Hf incorporated on the Ta sublattice (Hf_Ta) (site 2 of 2) in Ta₂NbWSi₈ (P2/m) (site fraction 1/8) was studied in DFT (LDA) (remark: doubtful), where its electronic density of states near the Fermi level (within about 0.4 eV) equals 0.268 states/eV per atom.
Within r²SCAN+SOC, hole-type charge carriers in ZrP₂O₆F₂ (P-3m1) is found to have a Seebeck coefficient (1e+18 cm⁻³ doping, 300 K) of 652 uV/K, a Seebeck coefficient (1e+19 cm⁻³ doping, 300 K) of 454 uV/K, a Seebeck coefficient (1e+20 cm⁻³ doping, 300 K) of 257 uV/K and a Seebeck coefficient (1e+21 cm⁻³ doping, 300 K) of 78 uV/K.
V5Mo4Al (P4/mmm) was studied in DFT-r2SCAN, where its net magnetic moment μ equals 0.00 Bohr magnetons per atom.
Mo₃Cr₃C (Fd-3m) was studied in DFT-r2SCAN, where its saturation magnetization equals 0.12 T and its spin polarization at the Fermi level equals 42 %.
ThSi2-type yttrium disilicide (I4₁/amd) was studied in DFT-r2SCAN, where its PDOS(EF) of yttrium 4d orbitals per eV per atom of Y equals 0.44 and its PDOS(EF) of silicon 3p orbitals per eV per atom of Si equals 0.23.
Rb₆Li₂Cu₄Te₃S₃ (Amm2) was studied in DFT-r2SCAN, where its volume equals 35.0 Å³/atom.
Within r²SCAN+D4, AgSb₂Te₄ (R-3m) is found to have an interlayer sliding barrier of 1.57 meV Å⁻².
Within r²SCAN+rVV10, La5SnTe4 (I4/m) is found to have an Im ε_inter at ħω = 0.5 eV of 9.0, an Im ε_inter at ħω = 0.75 eV of 2.6, an Im ε_inter at ħω = 1 eV of 1.4, an Im ε_inter at ħω = 1.25 eV of 2.2, an Im ε_inter at ħω = 1.5 eV of 6.1 and an Im ε_inter at ħω = 2 eV of 7.3.